{"formula": "rock-salt CsH", "sg": "Fm-3m", "xc": "vdW-DF2", "volume of the unit cell [Å³]": 268.7, "number of formula units Z": 4}
{"formula": "S24SbSc23Te12", "sg": "Pmm2, No. 25", "xc": "HSEsol", "volume of the conventional unit cell (Z = 1) [Å³]": 1477}
{"formula": "AuBrI3Sc", "sg": "P1, No. 1", "xc": "r²SCAN+rVV10", "unit cell volume [Å³]": 230.1, "number of atoms in the cell": 6, "volume per atom [Å³]": 38.35}
{"formula": "MnV15", "sg": "Cmmm, No. 65", "xc": "PET-OMat-S (machine-learned potential)", "unit cell volume [Å³]": 422.9, "number of atoms in the cell": 32, "volume per atom [Å³]": 13.22}
{"formula": "TaTiZn", "sg": "P4/nmm, No. 129", "xc": "MACE-MPA-0 (machine-learned potential)", "conventional cell volume [Å³]": 100.3, "number of formula units Z": 2}
{"formula": "BrCl3GaNa", "sg": "P1, No. 1", "xc": "MACE-MPA-0 (machine-learned potential)", "volume of the conventional unit cell (6 atoms) [Å³]": 204.2}
{"formula": "Zr2WGe2Si4", "sg": "C222", "xc": "PBEsol", "volume of the conventional unit cell [Å³]": 280.9, "number of atoms in the cell": 18}
{"formula": "S7Sn4Te", "sg": "Fmm2, No. 42", "xc": "HSE06+D3(BJ)", "cell volume V [Å³]": 1253, "number of formula units Z": 4}
{"formula": "SnS (stannous sulfide)", "sg": "I4/m, No. 87", "xc": "CHGNet 0.3.0 (machine-learned potential)", "cell volume V [Å³]": 495.7, "number of atoms in the cell": 16, "volume per atom [Å³]": 30.98}
{"formula": "LiHgBO3", "sg": "C2/c", "xc": "r2SCAN", "unit cell volume (Z = 8) [Å³]": 559.7}
{"formula": "Ag2Cs2S4Ti", "sg": "C222, No. 21", "xc": "PET-MAD-S 1.6 (machine-learned potential)", "unit cell volume [Å³]": 507.7, "number of atoms in the cell": 18}
{"formula": "Au2S3Sn", "sg": "Cc, No. 9", "xc": "vdW-DF-C09", "cell volume [Å³]": 532.6, "number of formula units Z": 4, "volume per atom [Å³]": 22.19}
{"formula": "ordered In0.8Al0.2N", "sg": "Cm, No. 8", "xc": "r2SCAN", "volume of the conventional unit cell (20 atoms) [Å³]": 288.2}
{"formula": "wolframite indium orthotantalate", "sg": "P2/c, No. 13", "xc": "PBE", "volume of the unit cell (12 atoms) [Å³]": 149.7, "volume per atom [Å³]": 12.48}
{"formula": "AgMnPd6", "sg": "P4/mmm, No. 123", "xc": "r2SCAN", "conventional cell volume [Å³]": 121.4, "number of atoms in the cell": 8}
{"formula": "Ba5S4Te", "sg": "I4/m, No. 87", "xc": "HSE06", "volume of the unit cell [Å³]": 700.0, "number of formula units Z": 2, "volume per atom [Å³]": 35.00}